Simulation summary

formula  space group  system  expt.  functional  result
BaMg6Bi4  I4/mmm, #139  -  -  r2SCAN+rVV10  Ba 5d partial density of states at the Fermi level per eV per Ba atom 0.86; Bi 6s partial density of states at the Fermi level per eV per Bi atom 0.053; Bi 6p partial density of states at the Fermi level per eV per Bi atom 0.18
cubic PbSe (111)/rhombohedral YOF (0001)  -  -  -  r2SCAN+rVV10  interfacial work of separation 0.20 J/m^2; shortest film–substrate distance 2.85 angstrom; interfacial dipole energy 0.10 eV
tetragonal perovskite barium titanium oxide  -  -  smallest direct gap 3.13 eV (tetragonal, single crystal, 298 K, from k^2 extrapolation, optical absorption edge), band gap 3.2 eV (undoped)  hybrid DFT (HSE06)  calculated smallest direct gap 3.77 eV; calculated band-gap energy (incl. SOC) 3.31 eV
Rb2NpZrO6  Fm-3m, #225  -  -  r2SCAN+U  enthalpy of formation -2.97 eV/atom
RbCsMgCl4  I4mm, #107  -  -  DFT (r2SCAN)  static ε_r 6.7
Zr5PdZn4  P4/mmm  -  -  DFT (r2SCAN)  bulk resistivity times mean free path along the axis where the product is largest 54.7 ×10⁻¹⁶ Ω m²; charge-current spin polarization P_j 6 %
Fm-3m BaSe(100) on R-3m Ba3P2O8(0001)  -  -  -  r2SCAN+rVV10  interfacial work of separation 0.529 J/m^2; shortest film–substrate distance 3.02 angstrom; interfacial dipole energy 1.31 eV
HfNiPd2  P4/mmm, #123  -  -  DFT (r2SCAN)  average net Bader charge per Hf atom 1.78 e; average net Bader charge per Ni atom -0.32 e; average net Bader charge per Pd atom -0.73 e
Cu4Au4In  I4/m  -  -  DFT (r2SCAN)  electron occupation of the 3d subshell per copper atom 9.8; occupied Cu 3d band center relative to the Fermi level -2.70 eV; electron occupation of the 5d subshell per gold atom 9.7; occupied Au 5d band center relative to the Fermi level -4.87 eV; electron occupation of the 5s subshell per indium atom 1.4; occupied In 5s band center relative to the Fermi level -5.75 eV
BiCuGe2O6  C2/c, #15  -  -  hybrid DFT (HSE06)  calculated E_g 2.67 eV
M-dysprosium orthotantalate  -  at 300 K  -  DFT (r2SCAN)  phonon thermal conductivity in the a direction inside one 100 nm grain 5.0 W m-1 K-1; lattice contribution to the thermal conductivity along b within one grain of size 100 nm 3.1 W m-1 K-1; lattice contribution to the thermal conductivity along c within one grain of size 100 nm 4.9 W m-1 K-1
Yb4Bi3O12  P1  -  -  DFT (r2SCAN)  modulus of the Yb atomic spin moment with SO coupling 0.83 Bohr magnetons